Formula; Symmetry; Case; Method; Remark; Result
NdPaO4; I41/amd, tetragonal; -; r2SCANh; -; heat of formation -3.98 eV per atom
SrGeOSe2; P212121; -; r2SCAN shifted to the HSE06 gap; -; "long-wavelength refractive index 2.16; electronic part of the relative permittivity (εel) 4.69; 589 nm refractive index 2.26; birefringence Δn at long wavelengths 0.164; Δn(589 nm) 0.192; Abbe number 16"
C26H34N4O10; P-1, triclinic; -; r2SCAN+rVV10 shifted to the HSE06 gap; -; "long-wavelength refractive index 1.76; electronic part of the relative permittivity (εel) 3.08; 589 nm refractive index 1.81; birefringence Δn at long wavelengths 0.307; Δn(589 nm) 0.372; Abbe number 17"
Ni2HfGe2; I4/mmm, tetragonal; -; GGA-PBEsol; -; "stiffness matrix element C33 255.6 GPa; stiffness matrix element C44 66.50 GPa; νH 0.355; aggregate compressional wave velocity VP 4.853 km s⁻¹; polycrystalline shear wave velocity 2.303 km s⁻¹; Debye temperature ΘD from the average sound velocity 317.9 K"
Cu2GaBS4; I-4; N on S's site; DD-RSH-CAM; further charges may be stable; "(0/-1) level relative to the valence band maximum 1.14 eV; (0/-1) level's depth below the conduction band minimum 2.40 eV"
ScMn3P2; C2/m, monoclinic; -; r²SCAN; -; "first-neighbor distance r(Mn–P) 2.21 Å; first-neighbor distance r(Sc–P) 2.73 Å"
Ni3P(110) [I-4]/Cu2ZnGeS4(110) [I-42m]; -; -; r2SCAN+rVV10; this method failed a lab check: work of separation; work of separation per unit area 1.07 J m⁻²
MgBeSn2As4; I-4, tetragonal; -; PET-OMAD-S (machine-learned potential); -; "stiffness matrix element C44 34.30 GPa; νH 0.295; aggregate compressional wave velocity VP 4.334 km s⁻¹; polycrystalline shear wave velocity 2.338 km s⁻¹; Debye temperature ΘD from the average sound velocity 267.3 K"
ScSnS2; R-3m, rhombohedral; -; r2SCAN+rVV10; -; "width of the photon-energy interval showing hyperbolic behaviour 0.53 eV; C* 8; L* 60; redness (a*) 6; CIE 1976 colour parameter b* -5; minimum principal-axis plasma energy ħω_p,min 2.11 eV"
Sr3Ag2Bi4; C2/m, monoclinic; -; r2SCAN+rVV10; metallic, and in good metals electrons carry most of the heat; "K/μ 3.67; longitudinal speed of sound 2.69 km s⁻¹; vt 1.20 km s⁻¹; Debye-averaged speed of sound 1.36 km s⁻¹; Debye temperature 129 K; amorphous limit of the lattice thermal conductivity 0.29 W m-1 K-1"
BaCa2Ge3O9; P-1; (010) surface, ending in O over O, Ba, Ge and O; r²SCAN; -; surface relaxation Δz of the outer O atoms (relative to the slab center, outward positive) -0.16 Å
Pnma NiGe(101) on P42/mnm TiO2(110); -; -; r2SCAN+rVV10; this method failed a lab check: work of separation; work of separation per unit area 0.983 J m⁻²
Y4O; Pm-3m, cubic; -; r²SCAN; -; "interband ε2 at 3 eV 8.5; interband ε2 at 5 eV 3.7"
Rb2Ag2GeSe4; Fddd; -; r2SCAN+rVV10; -; "Vzz at the Ge nucleus -0.95 ×10²¹ V/m²; ηQ(Ge) 0.45; Ge quadrupolar coupling constant CQ (absolute value) 4.52 MHz; max. NQR freq. (Ge) 0.742 MHz; Vzz at the Se nucleus 30.6 ×10²¹ V/m²; ηQ(Se) 0.77"
KTaSiS5; P-1; -; r²SCAN; -; ΔE(VB1–VB2) 0.03 eV
Hf4NbC4; I4/m, tetragonal; -; r²SCAN; -; V/N 13.6 Å³/atom